Calculated properties

r2SCAN+rVV10 predicts that K2Cd2Te2Se [C2/m] has a splitting of the top two valence bands of 0.00 eV. r2SCAN+rVV10 gives CsGaSe2-mC64 a splitting of the top two valence bands of 0.00 eV. DFT-r2SCAN gives Li3NbO4 [P2/c] a splitting of the top two valence bands of 0.05 eV. DFT-r2SCAN gives La3PO3 [C2/m] a splitting of the top two valence bands of 0.04 eV. r2SCAN+rVV10 gives ordered InAs0.75P0.25 [P-43m] a splitting of the top two valence bands of 0.00 eV. r2SCAN+rVV10 predicts that TcSe3O4 [Pm] has a splitting of the top two valence bands of 0.58 eV. r2SCAN+rVV10 predicts that Cs7NbIn3As5 [P-1] has a splitting of the top two valence bands of 0.01 eV. r2SCAN+rVV10 predicts that Rb2AgPS4 [P-1] has a splitting of the top two valence bands of 0.04 eV. r2SCAN+rVV10 predicts that C6H6O6U [Pnnm] has a splitting of the top two valence bands of 0.00 eV. r2SCAN+rVV10 predicts that C10H14Br2ClN [P-1] has a splitting of the top two valence bands of 0.03 eV. r2SCAN+rVV10 gives FrCu2ICl2 [P21/m] a splitting of the top two valence bands of 0.11 eV. DFT-r2SCAN gives Rb2LiVO4 [Cmc21] a splitting of the top two valence bands of 0.00 eV.